Within DFT-PBE, CaY2As2Br2 in R-3m is found to have a conventional cell volume (hexagonal axes, 21 atoms) of 644.1 Å³ and a volume per atom of 30.67 Å³. Within DFT-HSE06, Y2Ni2Cu in Immm, No. 71 is found to have a conventional cell volume (10 atoms) of 180.4 Å³ and a volume per atom of 18.04 Å³. Within DFT (LDA), 2H-WSe2 in P63/mmc, No. 194 is found to have a conventional cell volume of 116.8 Å³ and a number of formula units Z of 2. MgP2O6 in I-42m was studied in DFT-PBE, where its conventional cell volume equals 728.6 Å³ and its number of formula units Z equals 4. Mg2Si2PSb3 in C2 was studied in MACE-MPA-0 (machine-learned potential), where its conventional cell volume (16 atoms) equals 444.4 Å³. Rh2AgGe in P4/mmm was studied in DFT-r2SCAN, where its conventional cell volume equals 58.39 Å³, its number of atoms in the cell equals 4 and its volume per atom equals 14.60 Å³. Within DFT-r2SCAN, Mn2Pd8As in Immm, No. 71 is found to have a conventional cell volume (22 atoms) of 339.2 Å³ and a volume per atom of 15.42 Å³. NaWPN4 in I-4, No. 82 was studied in DFT-PBE, where its conventional cell volume (Z = 2) equals 222.3 Å³ and its volume per atom equals 15.88 Å³.